DFT results

* Ni8P (I4/mmm, #139): r2SCAN (remark: metallic, and in good metals electrons carry most of the heat) bulk over shear modulus 2.55, longitudinal sound speed 6.13 km/s, transverse sound speed 3.11 km/s, mean sound speed 3.49 km/s, Debye temperature 475 K, minimum lattice thermal conductivity 1.4 W/(m K)
* HoSF (P4/nmm): r2SCAN bulk over shear modulus 1.85, longitudinal sound speed 5.23 km/s, transverse sound speed 2.93 km/s, mean sound speed 3.26 km/s, Debye temperature 387 K, minimum lattice thermal conductivity 0.98 W/(m K)
* VMnCAs (P-3m1): r2SCAN (remark: metallic, and in good metals electrons carry most of the heat) bulk over shear modulus 1.58, longitudinal sound speed 6.48 km/s, transverse sound speed 3.80 km/s, mean sound speed 4.21 km/s, Debye temperature 550 K, minimum lattice thermal conductivity 1.5 W/(m K)
* double perovskite RuLuSr2O6: r2SCAN bulk over shear modulus 1.99, longitudinal sound speed 6.19 km/s, transverse sound speed 3.40 km/s, mean sound speed 3.79 km/s, Debye temperature 475 K, minimum lattice thermal conductivity 1.3 W/(m K)
* KCdZn2B2O6F (P-31c, #163): r2SCAN bulk over shear modulus 2.66, longitudinal sound speed 5.66 km/s, transverse sound speed 2.83 km/s, mean sound speed 3.18 km/s, Debye temperature 405 K, minimum lattice thermal conductivity 1.2 W/(m K)
* In2CuRh3 (P4/mmm, #123): r2SCAN (remark: metallic, and in good metals electrons carry most of the heat) bulk over shear modulus 2.49, longitudinal sound speed 5.06 km/s, transverse sound speed 2.59 km/s, mean sound speed 2.90 km/s, Debye temperature 348 K, minimum lattice thermal conductivity 0.93 W/(m K)
* PdNi3Zr3As4 (Pm, #6): r2SCAN (remark: metallic, and in good metals electrons carry most of the heat) bulk over shear modulus 2.27, longitudinal sound speed 5.36 km/s, transverse sound speed 2.82 km/s, mean sound speed 3.15 km/s, Debye temperature 367 K, minimum lattice thermal conductivity 0.93 W/(m K)
* AgMg5Y4 (C2/m, #12): r2SCAN (remark: metallic, and in good metals electrons carry most of the heat) bulk over shear modulus 1.84, longitudinal sound speed 4.61 km/s, transverse sound speed 2.59 km/s, mean sound speed 2.88 km/s, Debye temperature 290 K, minimum lattice thermal conductivity 0.62 W/(m K)